Calculated properties

When AgIn5Se8 (space group #111) is calculated with r2SCAN and r2SCAN+rVV10 (remark: signs depend on the cell's orientation), the electronic EO coefficient r41^el is 3.75 pm/V and the electronic EO coefficient r63^el is 3.72 pm/V.

We ran DFT (r2SCAN) on Ca3PdGe3 (space group Cmcm) and found that its lightness in the CIE L*a*b* color space is 75, its a* coordinate in CIELAB color space is -1, its b* (CIELAB color) is 3 and its C* (CIELAB color) is 3.

We ran DFT (r2SCAN) on In replacing Al (In_Al) in CaAu8Al4 (space group #12) (substituted fraction x = 1/8) and found that its energy of substitution is 0.83 eV.

When BaMnO2Se (space group #63) is calculated with DFT (r2SCAN), the energy separation to the next valence band of the same spin is 0.00 eV.

We ran r2SCAN+rVV10 on F-43m BeTe(110) on F-43m BN(110) and found that its interfacial work of separation is 0.09 J m-2, its shortest film–substrate distance is 1.74 Å and its interface dipole potential is 0.76 eV.

We ran r2SCAN+rVV10 on β-MoTe2(001)/rhombohedral B6As(01-12) (remark: this method failed a lab check: work of separation) and found that its interfacial work of separation is 0.55 J m-2.

When Rb3Ce2PuTe6 (space group #12) is calculated with r2SCAN+rVV10, the magnetisation μ_0M is 0.074 T.

When SrMgCo(PO4)2 (space group P-1) is calculated with r2SCAN+U, the single-crystal elastic constant C44 is 56.6 GPa, the single-crystal elastic constant C55 is 47.8 GPa, the single-crystal elastic constant C66 is 52.7 GPa, the single-crystal elastic constant C14 is 9.3 GPa, the single-crystal elastic constant C15 is 16.7 GPa and the single-crystal elastic constant C16 is 7.5 GPa.